Crystal; Symmetry; Method; Result
rock-salt TaC; Fm-3m, No. 225; MACE-MPA-0 (machine-learned potential); conventional cell volume (Z = 4) 89.30 Å³
Y5PdGe2; Cmcm, No. 63; DFT (r2SCAN); unit cell volume (Z = 4) 808.3 Å³
CsSbSe2; P-1; r2SCAN+rVV10; unit cell volume (Z = 4) 567.2 Å³
Co6Al7Ga; Pm, No. 6; MACE-MPA-0 (machine-learned potential); "volume of the unit cell 181.3 Å³; number of formula units Z 1"
Sn4As3; R-3m; r2SCAN+D4; "volume of the unit cell (hexagonal axes) 524.6 Å³; number of formula units Z 3; volume per atom 24.98 Å³"
Ti2GaGe3; Amm2, No. 38; PET-OMAD-S (machine-learned potential); "conventional cell volume 186.4 Å³; number of atoms in the cell 12"
DyGd2Au2Ga9; C2/m, No. 12; PBE+U; unit cell volume (Z = 2) 548.2 Å³
Nb2Pd2LiAg; Amm2, No. 38; r2SCAN+D3(BJ)-ATM; conventional cell volume (12 atoms) 189.7 Å³
LaPd4Au; F-43m, No. 216; DFT (r2SCAN); cell volume V (24 atoms) 439.2 Å³
SnSi4C5; R3m, No. 160; DFT (PBE); "conventional cell volume (hexagonal axes) 348.1 Å³; number of atoms in the cell 30"
AlAs; P42/mnm, No. 136; DFT (r2SCAN); "conventional cell volume 191.6 Å³; number of formula units Z 4; volume per atom 23.95 Å³"
CaY4Si3O13; P-6, No. 174; DFT (r2SCAN); unit cell volume (Z = 2) 513.2 Å³
In15RhO24; C2, No. 5; hybrid DFT (HSE06); "unit cell volume (Z = 2) 1030 Å³; volume per atom 12.88 Å³"
Li3TaO4; Pmn21, No. 31; DFT (r2SCAN); "conventional cell volume 178.6 Å³; number of formula units Z 2"
InSiO3; P-31m; DFT (r2SCAN); "volume of the conventional unit cell 135.0 Å³; number of atoms in the cell 10"
L10 AgAu; P4/mmm, No. 123; RPBE; "conventional cell volume 37.74 Å³; number of formula units Z 1"